DFT results

Formula; Space group; Functional; Remark; Bulk-to-shear modulus ratio; Longitudinal speed of sound [km s⁻¹]; Shear sound velocity [km s⁻¹]; Debye-averaged speed of sound [km s⁻¹]; Debye temp. [K]; Minimum lattice contribution to the thermal conductivity [W/(m K)]
FeU2Se5; C2/c; r2SCAN; -; 2.21; 3.77; 2.00; 2.24; 233; 0.53
Sr3Ga2N4; C2/c; r2SCAN; -; 1.78; 5.64; 3.20; 3.55; 423; 1.1
MgTaNiIr; F-43m; r2SCAN; -; 2.46; 4.91; 2.52; 2.82; 343; 0.92
tetragonal Na5ErMo4O16; No. 88; r2SCAN; -; 2.33; 4.63; 2.42; 2.70; 334; 0.91
C9H12N2O2S; P21; r²SCAN+rVV10; -; 1.88; 3.83; 2.14; 2.38; 339; 1.0
LaFe2In; Pmma; r2SCAN; metallic, and in good metals electrons carry most of the heat; 2.86; 3.69; 1.80; 2.02; 219; 0.54
monoclinic LaCrAl11; No. 12; r2SCAN; metallic, and in good metals electrons carry most of the heat; 1.74; 6.41; 3.66; 4.07; 468; 1.1
monoclinic Ca2MoO4F; No. 12; r²SCAN+U; -; 1.63; 6.55; 3.80; 4.22; 550; 1.5
triclinic ZnVO3; No. 2; r²SCAN+U; -; 2.17; 5.53; 2.95; 3.30; 451; 1.3
orthorhombic Na2Ga2GeS6; No. 43; r2SCAN; -; 2.91; 3.83; 1.86; 2.09; 217; 0.51
orthorhombic Y2RuGe; No. 38; r2SCAN; metallic, and in good metals electrons carry most of the heat; 2.68; 4.52; 2.26; 2.53; 268; 0.64
tetragonal Ba4PdP2; No. 122; r²SCAN+rVV10; -; 1.79; 3.38; 1.91; 2.13; 198; 0.39
orthorhombic sodium aurate (NaAuO2); No. 63; r2SCAN; -; 2.83; 3.22; 1.58; 1.77; 215; 0.59
hexagonal PrPdP; No. 194; r2SCAN; metallic, and in good metals electrons carry most of the heat; 2.23; 4.95; 2.62; 2.93; 318; 0.75
rhombohedral AgBi2RhO6; No. 146; r2SCAN; -; 3.71; 4.25; 1.89; 2.13; 263; 0.77
tetragonal SrZn2MnF8; No. 82; r²SCAN+U; -; 5.41; 4.65; 1.79; 2.03; 258; 0.83
triclinic BaN4; No. 2; r2SCAN; metallic, and in good metals electrons carry most of the heat; 2.27; 4.11; 2.16; 2.42; 283; 0.72
tetragonal WFePt4; No. 123; r2SCAN; metallic, and in good metals electrons carry most of the heat; 2.58; 4.51; 2.28; 2.55; 309; 0.83
orthorhombic K2CoSe2; No. 72; r²SCAN+rVV10; -; 2.42; 3.48; 1.79; 2.01; 197; 0.42
cubic WCr4Ga; No. 216; r2SCAN; metallic, and in good metals electrons carry most of the heat; 2.32; 6.25; 3.27; 3.66; 468; 1.3
rhombohedral MnAl2TiO6; No. 146; r²SCAN+U; -; 2.03; 8.95; 4.88; 5.45; 765; 2.3
trigonal Ca2Zn6In; No. 164; r2SCAN; metallic, and in good metals electrons carry most of the heat; 4.30; 3.70; 1.56; 1.76; 195; 0.53
orthorhombic Cu2HgSnSe2S2; No. 42; r2SCAN; -; 2.87; 3.96; 1.93; 2.17; 227; 0.54
monoclinic KInS2; No. 15; r²SCAN+rVV10; -; 3.42; 3.53; 1.62; 1.82; 179; 0.41